Task: estimate the r2SCAN+DMFT at 600 K with a fixed double counting, paramagnetic result for MnCo8 (space group I4/mmm).
Answer: paramagnet's gap by DMFT 0.0 eV, largest instantaneous local moment along one axis by DMFT 3.13 μB and paramagnet's largest lasting local moment along one axis by DMFT 2.63 μB

Q: What does r2SCAN+DMFT at 600 K with a fixed double counting, paramagnetic give for Li$_2$YSc$_6$ZrV$_2$N$_{11}$ (space group Pm) (double counting: fixed, bands: r2scan, kelvin: 600)?
A: The paramagnet's gap by DMFT is 0.0 eV, the paramagnet's largest lasting local moment along one axis by DMFT is 1.26 μB and the largest instantaneous local moment along one axis by DMFT is 2.03 μB.

Q: What does PBEsol+DMFT at 600 K with a fixed double counting, paramagnetic give for CaYFe$_4$Si$_4$ (space group P4/mmm) (double counting: fixed, bands: pbesol, kelvin: 600)?
A: The paramagnet's gap by DMFT is 0.0 eV, the mass enhancement by DMFT is 2.62, the electronic heat capacity coefficient γ by DMFT, per formula unit is 89.1 mJ/(mol K²), the paramagnet's largest lasting local moment along one axis by DMFT is 1.23 μB and the largest instantaneous local moment along one axis by DMFT is 2.05 μB.

Q: What does r2SCAN+DMFT at 600 K with a fixed double counting, paramagnetic give for Nb3Mn3BeSi2 (space group P-62m) (double counting: fixed, bands: r2scan, kelvin: 600)?
A: The paramagnet's gap by DMFT is 0.0 eV, the paramagnet's largest lasting local moment along one axis by DMFT is 0.56 μB and the largest instantaneous local moment along one axis by DMFT is 2.11 μB.

Task: estimate the r2SCAN+DMFT at 600 K with a fixed double counting, paramagnetic result for Li$_{22}$PdTe$_{12}$ (space group P$\bar{4}$m2) (double counting: fixed, bands: r2scan, kelvin: 600).
Answer: paramagnet's gap by DMFT 0.0 eV, mass enhancement by DMFT 1.10, electronic heat capacity coefficient γ by DMFT, per formula unit 7.0 mJ/(mol K²), paramagnet's largest lasting local moment along one axis by DMFT 0.10 μB and largest instantaneous local moment along one axis by DMFT 0.79 μB

Task: estimate the PBEsol+DMFT at 600 K with a fixed double counting, paramagnetic result for Fe$_4$CoSi (space group P4/mmm).
Answer: paramagnet's gap by DMFT 0.0 eV, largest instantaneous local moment along one axis by DMFT 2.64 μB and paramagnet's largest lasting local moment along one axis by DMFT 2.35 μB

Q: What does PBEsol+DMFT at 600 K with a fixed double counting, paramagnetic give for Ti4MoCo (space group P3m1) (double counting: fixed, bands: pbesol, kelvin: 600)?
A: The paramagnet's gap by DMFT is 0.0 eV, the mass enhancement by DMFT is 1.29, the electronic heat capacity coefficient γ by DMFT, per formula unit is 29.3 mJ/(mol K²), the paramagnet's largest lasting local moment along one axis by DMFT is 0.51 μB and the largest instantaneous local moment along one axis by DMFT is 1.75 μB.

Q: What does PBEsol+DMFT at 600 K with a fixed double counting, paramagnetic give for LiNi$_2$Pd$_9$Te$_2$ (space group P4/mmm) (double counting: fixed, bands: pbesol, kelvin: 600)?
A: The paramagnet's gap by DMFT is 0.0 eV, the paramagnet's largest lasting local moment along one axis by DMFT is 0.79 μB and the largest instantaneous local moment along one axis by DMFT is 1.06 μB.